Simulation summary

* SrCaMn2O6 (Cmmm, No. 65): r2SCAN+U conventional cell volume 213.2 Å³, number of atoms in the cell 20
* AlB3N4 (Imm2, No. 44): PBE+D3(BJ) conventional cell volume (16 atoms) 156.4 Å³, volume per atom 9.772 Å³
* Nb5W2 (R-3m, No. 166): DFT (r2SCAN) conventional cell volume (hexagonal axes, 21 atoms) 363.4 Å³
* TiHfPd6 (P4/mmm, No. 123): DFT (PBEsol) conventional cell volume 119.4 Å³, number of atoms in the cell 8
* Cs3Rb2ReO6 (C2/m, No. 12): DFT (r2SCAN) conventional cell volume (24 atoms) 492.2 Å³, volume per atom 20.51 Å³
* Mn2Co3Al (Cmmm, No. 65): HSEsol (remark: doubtful) conventional cell volume (Z = 2) 147.8 Å³
* Hf2WAl2Ga (C2/m): MACE-MPA-0 (machine-learned potential) conventional cell volume 205.6 Å³, number of formula units Z 2
* Ca2MnTeO6 (Fm-3m, No. 225): hybrid DFT (HSE06) (remark: not the ground state) conventional cell volume 499.7 Å³, number of formula units Z 4
* TiOF (R-3m, No. 166): DFT (PBE) conventional cell volume (hexagonal axes) 186.7 Å³, number of atoms in the cell 18
* Cs2Ge4O7 (P-3m1, No. 164): DFT (r2SCAN) conventional cell volume 243.9 Å³, number of atoms in the cell 13
* TaZr2TiN4 (Cmmm): DFT (r2SCAN) conventional cell volume (16 atoms) 177.7 Å³
* RuPd2Ni3Si3 (Amm2): DFT (r2SCAN) conventional cell volume 221.4 Å³, number of formula units Z 2
* ZnCNi3 (Pm-3m, No. 221): MACE-MPA-0 (machine-learned potential) conventional cell volume (Z = 1) 52.94 Å³
* AgCuGa2TeS3 (Cm, No. 8): DFT (r2SCAN) conventional cell volume 350.0 Å³, number of atoms in the cell 16
* SrAu11Tl (C2/m): DFT (r2SCAN) conventional cell volume (Z = 2) 526.0 Å³
* α-MnMoO4 (C2/m): DFT (r2SCAN) conventional cell volume 678.7 Å³, number of atoms in the cell 48
* ScSbSe3 (R3m, No. 160): DFT-LDA conventional cell volume (hexagonal axes, Z = 3) 360.6 Å³
* CsPF6 (R-3, No. 148): DFT (r2SCAN) conventional cell volume (hexagonal axes, 24 atoms) 385.7 Å³
* CeIr (P63/mmc, No. 194): HISS conventional cell volume 89.60 Å³, number of formula units Z 2
* Ag3Au3GaSb (R3m, No. 160): MACE-MPA-0 (machine-learned potential) conventional cell volume (hexagonal axes) 455.3 Å³, number of atoms in the cell 24
* MgSiF6 (P21/c): DFT (r2SCAN) conventional cell volume (Z = 2) 182.1 Å³, volume per atom 11.38 Å³
* L10 AuCu: WC conventional cell volume 28.56 Å³, number of atoms in the cell 2
* ErP (P63/mmc, No. 194): DFT (r2SCAN) conventional cell volume (4 atoms) 91.60 Å³, volume per atom 22.90 Å³
* ScRu4Sn3 (I4/mmm): PET-OMat-S (machine-learned potential) conventional cell volume (Z = 2) 266.5 Å³